Simulation summary

La8Ni3CoO16 [P2/m] by r2SCAN+U -> formation energy -3.04 eV/atom